Calculated properties

| Formula | Space group | Theory | zz component of the Al electric-field-gradient tensor in its principal axis system [×10²¹ V/m²] | Asymmetry parameter of the electric field gradient at Al | Al quadrupolar coupling constant CQ (absolute value) [MHz] | Position of the highest-frequency peak in the aluminum NQR spectrum [MHz] | zz component of the Ge electric-field-gradient tensor in its principal axis system [×10²¹ V/m²] | Asymmetry parameter of the electric field gradient at Ge |
|---|---|---|---|---|---|---|---|---|
| WAlGe | F222 | DFT (r2SCAN) | -2.75 | 0.36 | 9.74 | 2.85 | -7.03 | 0.82 |